Q: What does TM give for ScMnPb in P63/mmc, no. 194 (remark: another spin order may be lower)?
A: The total spin moment per formula unit is 2.77 μB.

Task: estimate the DFT-PBEsol result for NiFe in R-3m, no. 166.
Answer: total spin moment per formula unit 3.07 μB

Task: estimate the DFT-r2SCAN result for PbCdTeO6 in C2, no. 5.
Answer: total spin moment per formula unit 0.00 μB

Task: estimate the DFT-r2SCAN result for Ti3Pt4In in Pmma, no. 51.
Answer: total spin moment per formula unit 0.00 μB

Task: estimate the r2SCAN+U result for TlCeMgCl6 in P-31c, no. 163.
Answer: total spin moment per formula unit 1.00 μB

Q: What does r2SCAN+rVV10 give for Sc2BiTe in R-3m, no. 166?
A: The total spin moment per formula unit is 0.00 μB.

Task: estimate the DFT-r2SCAN result for InWO3 in Pm-3m (remark: the magnetic order is undecided).
Answer: total spin moment per formula unit 0.13 μB

Q: What does DFT-r2SCAN give for Rh2NbIn in Fm-3m, no. 225?
A: The total spin moment per formula unit is 1.11 μB.